DFT results

KGaZrCl6 in P4_2nm was studied in r2SCAN+rVV10, where its cell volume V (18 atoms) equals 559.8 Å³.
Zr4CN3 in Pmmm was studied in TM, where its unit cell volume equals 97.94 Å³ and its number of atoms in the cell equals 8.
PrTm3S6 in P21/m was studied in r²SCAN, where its volume of the unit cell equals 460.8 Å³ and its number of atoms in the cell equals 20.
Within r²SCAN, La5Ti4O15 in P-3c1 is found to have a unit cell volume (48 atoms) of 588.5 Å³.
Within LDA, ZrTiGe2 in Amm2 is found to have a conventional cell volume of 134.6 Å³ and a number of formula units Z of 2.
Within WC, hcp Sc in P63/mmc is found to have a volume of the unit cell (2 atoms) of 47.23 Å³.
LaAg2F8 in I422 was studied in r²SCAN, where its conventional cell volume equals 352.7 Å³ and its number of formula units Z equals 2.
dolomite-type barium titanium borate was studied in HSE06, where its unit cell volume (hexagonal axes) equals 362.4 Å³ and its number of atoms in the cell equals 30.
Within PBEsol, WB in Cmcm is found to have a volume of the conventional unit cell of 165.8 Å³, a number of formula units Z of 8 and a volume per atom of 10.36 Å³.
Pd6Cu in C2/m was studied in GFN1-xTB (tight binding), where its volume of the unit cell (14 atoms) equals 216.0 Å³.
rock-salt zinc sulfide was studied in MACE-MPA-0 (machine-learned potential), where its unit-cell volume (Z = 4) equals 132.1 Å³.
Within r2SCAN+rVV10, NaGa2UBr8 in P2/m is found to have a cell volume V of 388.8 Å³ and a number of formula units Z of 1.
Na8WO6 in R-3 was studied in r²SCAN, where its volume of the unit cell (hexagonal axes, 45 atoms) equals 721.4 Å³.
CsCl-type IrGa in Pm-3m was studied in r²SCAN, where its cell volume (2 atoms) equals 27.78 Å³.
Mg2Pb3S4Se in Imm2 was studied in PBEsol, where its unit cell volume (20 atoms) equals 463.8 Å³ and its volume per atom equals 23.19 Å³.
Within r²SCAN, Nb24As17S10 in Cm is found to have a cell volume (102 atoms) of 1813 Å³.
Within PET-OMat-S (machine-learned potential), YSc3AlN5 in Cm is found to have a unit cell volume of 233.3 Å³ and a number of formula units Z of 2.
Sc4CoGa3 in P4/mmm was studied in r²SCAN, where its conventional cell volume equals 143.5 Å³, its number of atoms in the cell equals 8 and its volume per atom equals 17.94 Å³.
PtSnMoS6 in P3m1 was studied in r2SCAN+rVV10, where its conventional cell volume equals 180.2 Å³ and its number of atoms in the cell equals 9.
Within HSE06, CuHg2BS4 in I-4 is found to have a cell volume (16 atoms) of 309.0 Å³ and a volume per atom of 19.31 Å³.
K3VCl7 in Cm was studied in r2SCAN+U+rVV10, where its volume of the conventional unit cell (22 atoms) equals 614.5 Å³ and its volume per atom equals 27.93 Å³.
AlAuB4 in P6/mmm was studied in CHGNet 0.3.0 (machine-learned potential) (remark: doubtful: it relaxed to a cell whose proportions differ from the given one's by over 8%), where its cell volume equals 60.22 Å³, its number of atoms in the cell equals 6 and its volume per atom equals 10.04 Å³.
AuCu3In4 in P3m1 was studied in PBEsol, where its unit-cell volume (Z = 1) equals 148.2 Å³.
Rb2LiCdF6 in Fm-3m was studied in PBEsol, where its unit cell volume equals 592.7 Å³ and its number of atoms in the cell equals 40.